Simulation summary

We ran PET-OMat-S (machine-learned potential) on TaFe6Zn (P4/mmm) and found that its volume of the unit cell (Z = 1) is 100.1 Å³ and its volume per atom is 12.52 Å³.

When BiSb3Te4I4 (P3m1) is calculated with DFT-LDA, the volume of the unit cell is 418.3 Å³ and the number of atoms in the cell is 12.

When C6H12N2S4Sn (C2/c) is calculated with r2SCAN+rVV10, the volume of the unit cell (Z = 4) is 1192 Å³.

We ran GGA-PBEsol on CdErHgY (F-43m) and found that its volume of the unit cell (Z = 4) is 398.0 Å³.

We ran GGA-PBEsol on Ba2O9SnTi3 (P4/mmm) and found that its volume of the unit cell is 184.5 Å³, its number of formula units Z is 1 and its volume per atom is 12.30 Å³.

When AuPt4 (C2/m) is calculated with vdW-DF3-opt1, the volume of the unit cell (10 atoms) is 155.9 Å³.

We ran GGA-PBEsol on CdHg4MgS2Se4 (P1) and found that its volume of the unit cell (12 atoms) is 324.5 Å³.

We ran GGA-PBEsol on As2BrCa4I (R-3m) (remark: doubtful: it relaxed to a cell whose proportions differ from the given one's by over 8%) and found that its volume of the unit cell (hexagonal axes, 24 atoms) is 685.6 Å³ and its volume per atom is 28.57 Å³.

When NTi9 (C2/m) is calculated with r2SCAN meta-GGA, the volume of the unit cell is 319.8 Å³, the number of formula units Z is 2 and the volume per atom is 15.99 Å³.

When CsGaSe2 (C2) is calculated with rev-vdW-DF2 (remark: doubtful: it relaxed to a cell whose proportions differ from the given one's by over 8%), the volume of the unit cell is 582.0 Å³ and the number of atoms in the cell is 16.

When AlGa2N3 (I-4m2) is calculated with GGA-PBEsol, the volume of the unit cell is 132.8 Å³ and the number of atoms in the cell is 12.

When PbSSnTe (Pmmn) is calculated with GGA-PBE, the volume of the unit cell is 239.0 Å³ and the number of atoms in the cell is 8.

We ran PET-OMat-S (machine-learned potential) on Al2Ge3NiRu4 (Cm) and found that its volume of the unit cell (20 atoms) is 270.2 Å³.

When Ge5N8Sn (I-4) is calculated with PET-OMat-S (machine-learned potential), the volume of the unit cell is 344.1 Å³ and the number of formula units Z is 2.

We ran r2SCAN meta-GGA on As2Ga4InP3 (I-4m2) and found that its volume of the unit cell is 444.9 Å³ and its number of formula units Z is 2.

When Ti2O3(CNO)2 (P-1) is calculated with r2SCAN+rVV10, the volume of the unit cell is 143.8 Å³ and the number of formula units Z is 1.

We ran r2SCAN+SOC on RuB (Immm) and found that its volume of the unit cell is 82.01 Å³, its number of formula units Z is 4 and its volume per atom is 10.25 Å³.

When CaCl2-type platinum dioxide is calculated with r2SCAN meta-GGA, the volume of the unit cell is 64.29 Å³ and the number of atoms in the cell is 6.

When L10 IrMn is calculated with DFT-LDA, the volume of the unit cell (Z = 1) is 24.51 Å³.

When CuHgIS (Pna21) is calculated with r2SCAN+rVV10, the volume of the unit cell (16 atoms) is 413.0 Å³.

When Ag3K3P2 (R-3m) is calculated with PET-MAD-S 1.6 (machine-learned potential), the volume of the unit cell (hexagonal axes, Z = 3) is 636.6 Å³ and the volume per atom is 26.52 Å³.

We ran r2SCAN meta-GGA on AuSi2Sr (Cmcm) and found that its volume of the unit cell is 338.2 Å³ and its number of atoms in the cell is 16.

When Br6Li2Re (R-3) is calculated with r2SCAN+rVV10, the volume of the unit cell (hexagonal axes, Z = 3) is 683.1 Å³.

We ran GGA-PBEsol on strontium chromate (Pnma) and found that its volume of the unit cell (Z = 4) is 330.6 Å³.